When SrLaAgS3 (C2/m, monoclinic) is calculated with DFT (r2SCAN), the V/N is 25.2 Å3/atom.
We ran DFT (r2SCAN) on interstitial C in amorphous SrTiO3 (mean over sites) (remark: the same calculation in HSE06 failed its lab check; a learned potential made the glass) and found that its ε(4+/3+) − Ev is 2.57 eV, its ε(3+/2+) − Ev is 1.29 eV, its ε(2+/+) − Ev is 2.93 eV, its ε(+/0) − Ev is 2.56 eV, its ε(0/-) − Ev is 2.93 eV and its ε(-/2-) − Ev is 3.11 eV.
We ran PBEsol+D3(BJ) on the (010) surface of K2SrZn2S4 (C2/m) (6.0 Å film) (remark: doubtful: it includes the strain energy of another functional's geometry) and found that its surface energy γ is 0.90 J/m^2.
When Tl2SrVCl6 (R-3) is calculated with r2SCAN+U+rVV10, the me* (DOS) is 1.2 m_e, the effective density of states in the conduction band at 300 K is 3.1e+19 cm⁻³, the energy separation to the next conduction band of the same spin is 0.03 eV, the effective mass of holes is 17 m_e, the effective hole mass for density of states calculations is 12 m_e and the NV (300 K) is 1.1e+21 cm⁻³.
We ran DFT (r2SCAN) on Ta2Ru4CuGe (P4/mmm, tetragonal) and found that its net magnetic moment μ is 0.00 Bohr magnetons per atom.
We ran DFT-PBEsol on Ca2AuAl7 (P4mm) (remark: without LO-TO splitting) and found that its highest phonon wavenumber at q = 0 (without LO–TO splitting) is 405 cm-1.
We ran hybrid DFT (HSE06) on Fe(BF4)2 (C2/m) and found that its calculated min. direct gap is 4.40 eV.
When Ni2MnTi3(PO4)6 (R3, rhombohedral) (evaluated at temperature T = 300 K) is calculated with r2SCAN+U, the κL along a is 2.3 W/mK, the phonon thermal conductivity along b is 2.3 W/mK and the lattice part of the thermal conductivity along c is 2.0 W/mK.